r2SCAN meta-GGA predicts that ordered La₂Sn₀.₅Si₀.₅ (space group No. 11) has a mean Bader basin volume V_Bader of La of 27.8 Å³, a mean Bader basin volume V_Bader of Sn of 43.3 Å³ and a mean Bader basin volume V_Bader of Si of 33.3 Å³. r2SCAN+rVV10 gives Cs₂Sc₂Sb₂S (space group No. 139) a solar absorptivity of the opaque material of 68 %, a light transmittance τ_v of a 10 nm layer of 45 %, a spectral width of the hyperbolic regime of 0.00 eV and an average interband ε₂ between 800 and 2500 nm of 4.4. r2SCAN meta-GGA gives ordered CdTe₀.₅Se₀.₅ (space group No. 122) a conduction band edge slope dE_c/dT at 300 K with fixed lattice parameters of -0.12 meV/K, a zero-point shift ΔE_CBM excluding lattice expansion of -16 meV and a conduction band edge shift at 300 K (fixed lattice) of -46 meV. r2SCAN+U gives Ca₃NiTiO₆ (space group No. 167) an in-plane (ab) electron effective mass of 30 m₀ and an electron m* (∥ c) of 7.1 m₀. r2SCAN+rVV10 predicts that ZnSbO₂Cl (space group No. 11) has a per-atom electron population of the occupied O(2p) states of 5.1, a DOS-weighted average of E − E_VBM over occupied O 2p states of -3.78 eV, a per-atom electron population of the occupied Cl(3p) states of 5.6 and a DOS-weighted average of E − E_VBM over occupied Cl 3p states of -2.51 eV. r2SCAN meta-GGA predicts that chalcopyrite ZnSiN₂ has an EFG V_zz (Zn) of 4.10 ×10²¹ V/m², a (V_xx − V_yy)/V_zz at the Zn site of 0.00, an absolute value of eQV_zz/h at the zinc nucleus of 12.1 MHz, a highest ν_NQR(Zn) of 3.63 MHz, an EFG V_zz (Si) of -0.79 ×10²¹ V/m² and a (V_xx − V_yy)/V_zz at the Si site of 0.00. r2SCAN+rVV10 with HSE06 band edges gives the orthorhombic titanium monosilicide (210)/cubic boron arsenide (110) interface (remark: this method failed a lab check: a barrier's change between two metals on one substrate) an electron injection barrier of 1.17 eV and a hole injection barrier of 0.58 eV. r2SCAN + spin-orbit coupling predicts that holes in LiScS₂ (space group No. 166) has a Seebeck coefficient at 300 K and a carrier concentration of 1e+18 cm⁻³ of 575 μV K⁻¹, a Seebeck coefficient at 300 K and a carrier concentration of 1e+19 cm⁻³ of 381 μV K⁻¹, a Seebeck coefficient at 300 K and a carrier concentration of 1e+20 cm⁻³ of 212 μV K⁻¹ and a Seebeck coefficient at 300 K and a carrier concentration of 1e+21 cm⁻³ of 75 μV K⁻¹.